Calculated properties

compound, space group, theory, result
AuCuI2, P3m1, DFT-PBE, unit cell volume 125.0 Å³; number of atoms in the cell 4; volume per atom 31.25 Å³
Cr2Li3O6V, C2/m, r²SCAN+U, volume of the conventional unit cell 211.2 Å³; number of formula units Z 2
Pt4Ni2Si3, Amm2, AM05, unit-cell volume 235.6 Å³; number of atoms in the cell 18
Be15Co8Hf6, Fm-3m, DFT-r2SCAN, unit-cell volume 1300 Å³; number of atoms in the cell 116; volume per atom 11.21 Å³
Sb2Sr, P21/m, HISS, cell volume V 194.3 Å³; number of formula units Z 2
cubic BN, -, PET-MAD-S 1.6 (machine-learned potential), cell volume (Z = 4) 46.84 Å³
Ba4Nb2O12W, R-3m, DFT-r2SCAN, "unit cell volume (hexagonal axes, Z = 3) 822.5 Å³"
AgAuCs2F6, I4/mmm, DFT-PBEsol, cell volume V 374.6 Å³; number of formula units Z 2